Computed values

Calculations on the sodium erbium yttrium selenide Na$_4$ErY$_3$Se$_8$ [R-3m] with r2SCAN+rVV10 yield a formation energy of -2.0 eV per atom.
Calculations on Ca3ZnO [R-3c] with r2SCAN+rVV10 yield a density of 3.06 g/cm³, an energy above competing phases of 52 meV/atom, a cohesive energy of 3.59 eV/atom and a states at Fermi level of 0.53 per eV per atom.
With r²SCAN, we obtain for the strontium niobium germanide SrNbGe$_3$ [P6$_3$/mmc] a states at the Fermi level of 0.26 per eV per atom.
Calculations on Zr2TaNbTe8 [P-3m1] with rVV10 yield a density of states within about 0.4 eV of the Fermi level of 0.536 states/eV per atom.
With r2SCAN+rVV10, we obtain for La$_8$Sb$_3$PTe$_4$ [R-3m] a computed band gap with spin-orbit coupling of 0.00 eV.
With HSE06, we obtain for the calcium gallium phosphide Ca$_3$Ga$_2$P$_4$ [Pnnm] a computed band gap of 1.3 eV.
Calculations on CuMnSbS$_4$ [Imma] (T = 600 K) with r²SCAN yield a median free path (heat carriers) of 37 nm, a median speed (heat carriers) of 2.7 km/s and a median lifetime (heat carriers) of 10 ps.
With r²SCAN, we obtain for the calcium palladium phosphide Ca$_3$PdP$_2$ [Pnma] an electrons per atom (filled shells, Pd 4d) of 9.5, a band centre from the valence band top (filled shells, Pd 4d) of -3.28 eV, an electrons per atom (filled shells, P 3p) of 4.7 and a band centre from the valence band top (filled shells, P 3p) of -2.55 eV.
With PBEsol, we obtain for Co$_4$FeNi$_3$ intermetallic [Im-3m] a lowest optical phonon at the zone centre (negative if imaginary) of -156.4 cm⁻¹.
Calculations on holes in BaAg$_2$SnSeS$_3$ [P1] with r2SCAN + SOC (remark: The undoped crystal's own electrons and holes change the coefficient by 10 μV/K or more up to 10¹⁸ per cm³ at 900 K, and the second set's often at heavier doping and lower temperature too. Those values hang on the gap, and on giving electrons and holes the same relaxation time. r2SCAN usually makes a gap too narrow. HSE06 gives these bands a gap of 1.21 eV) yield a highest power factor over relaxation time (300 K) of 2.9 ×10¹⁰ W/(m K² s), a highest power factor over relaxation time (600 K) of 8.1 ×10¹⁰ W/(m K² s) and a highest power factor over relaxation time (900 K) of 14 ×10¹⁰ W/(m K² s).
With r2SCAN + SOC, we obtain for the calcium tin chloride CaSnCl$_6$ [C2/m] a valence spin splitting of 0.00 meV, a valence spin splitting coefficient α of 0.00 eV Å, a conduction spin splitting of 0.00 meV and a conduction spin splitting coefficient α of 0.00 eV Å.
Calculations on Cu$_2$Ga$_2$Te$_3$Se [C2] with Boltzmann equation in r2SCAN+rVV10 yield a share of the lattice thermal conductivity that is tunnelling between modes at 300 K by the Boltzmann equation in r2SCAN of 0.82 %, a ratio of the best direction's lattice thermal conductivity to the worst's at 300 K by the Boltzmann equation in r2SCAN of 1.06, a lattice thermal conductivity in its worst direction at 300 K by the Boltzmann equation in r2SCAN of 9.77 W/(m K), a mean width of the phonons, as a share of their frequency, at 300 K by the Boltzmann equation in r2SCAN of 1.30 % and a mean lattice thermal conductivity in r2SCAN with dispersion forces at 300 K of 9.99 W/(m K).